Computed values

| Crystal | Space group | Method | Cell volume [Å³] | Number of atoms in the cell |
|---|---|---|---|---|
| monoclinic Ba2Bi2O5 | P21/c | hybrid DFT (HSE06) | 344.2 | 18 |
| cubic BiMn7O12 | - | DFT (r2SCAN) | 412.4 | 40 |